When Zr5RhSb3 in P63/mcm is calculated with r2SCAN meta-GGA, the formation energy from the elements is -0.83 eV/atom.
We ran r2SCAN+U on rhombohedral Ba1 H2 Ni3 O10 V2 in R-3m and found that its pressure derivative of the band gap is -36.1 meV/GPa, its calculated dE_g/d ln V is 3.68 eV, its calculated volume deformation potential of the minimum direct band gap is 3.64 eV, its logarithmic volume derivative of the magnetic moment is 0.07 and its incompressibility K is 102 GPa.
We ran r2SCAN meta-GGA on orthorhombic Nb1 Nd3 O7 in Cmcm and found that its effective mass of electrons is 2.70 m₀.
We ran r2SCAN meta-GGA on orthorhombic F9 K5 Th1 in Cmc2_1 and found that its maximum thickness-shear electromechanical coupling coefficient k² is 0.8 %, its maximum effective transverse piezoelectric stress constant of a clamped thin film is 0.20 C m⁻² and its maximum piezoelectric energy-harvesting figure of merit (FOM) is 0.37 GPa.
We ran PET-MAD-S 1.6 (machine-learned potential) on monoclinic ordered Li3Pb2Ta0.5Nb0.5N4 in C2 (remark: without LO-TO splitting) and found that its ω_max(Γ) is 837 cm^-1.
We ran r2SCAN+rVV10 on cubic Ba2 Hg1 O6 Te1 in Fm-3m and found that its magnetic moment per atom is 0.00 μB per atom.
We ran r2SCAN meta-GGA on monoclinic Cl1 Ho1 Mo1 O4 in C2/m (for T = 300 K) and found that its median mean free path of heat-carrying phonons is 13 nm, its median vg of heat-carrying phonons is 2.6 km/s and its median relaxation time of heat-carrying phonons is 4.5 ps.
When Pt6Ge2Si in P-62m is calculated with r2SCAN meta-GGA, the bandgap calculated with spin–orbit coupling (SOC) is 0.00 eV.